Simulation summary

| Formula | Space group | Theory | Remark | Result |
|---|---|---|---|---|
| MoW$_2$ | Fmmm | PBEsol | - | unit-cell volume (12 atoms) 186.9 Å³; volume per atom 15.57 Å³ |
| Sn$_4$KP$_3$O$_{12}$ | R3c | PBE | - | unit cell volume (hexagonal axes, Z = 6) 2225 Å³; volume per atom 18.54 Å³ |
| cubic perovskite SnPbO$_3$ | - | LDA | - | unit cell volume 65.79 Å³; number of formula units Z 1 |
| Y2CoPt | P4/mmm | r2SCAN | - | volume of the conventional unit cell (4 atoms) 81.52 Å³; volume per atom 20.38 Å³ |
| CoO2H | Pa-3 | r2SCAN+rVV10 | - | cell volume (16 atoms) 103.5 Å³ |
| Pb$_3$SrS$_4$ | Pm-3m | HSE06 | - | volume of the conventional unit cell (8 atoms) 214.2 Å³ |
| ScCa$_2$SbO$_6$ | Fm-3m | revTPSS | - | conventional cell volume (Z = 4) 516.6 Å³ |
| La5Sn2Te2 | Cmce | r2SCAN | - | cell volume (Z = 4) 1198 Å³ |
| PuFeTlO$_6$ | C2/c | r2SCAN+U | - | volume of the unit cell 479.5 Å³; number of atoms in the cell 36; volume per atom 13.32 Å³ |
| Ir$_5$MoV$_4$ | P4/mmm | PET-MAD-S 1.6 (machine-learned potential) | - | volume of the conventional unit cell (Z = 1) 139.0 Å³ |
| TiAgP$_2$S$_6$ | C2 | r2SCAN+rVV10 | - | cell volume V 419.8 Å³; number of atoms in the cell 20 |
| C5H16N2O10P2 | P-1 | rVV10 | - | unit cell volume 607.7 Å³; number of atoms in the cell 70; volume per atom 8.681 Å³ |
| AlAgTi | P6$_3$/mmc | EAM (force field) | doubtful: it relaxed to a cell whose proportions differ from the given one's by over 8% | cell volume 108.0 Å³; number of atoms in the cell 6 |
| VAlO$_4$ | Cmcm | HSE06 | - | unit cell volume 259.1 Å³; number of atoms in the cell 24; volume per atom 10.80 Å³ |
| Sc$_3$MnRb$_3$Te$_8$ | R-3m | r2SCAN+rVV10 | - | unit cell volume (hexagonal axes) 1555 Å³; number of atoms in the cell 45 |
| rock-salt LiCl | Fm-3m | r2SCAN+D3(BJ) | - | cell volume V (8 atoms) 130.2 Å³ |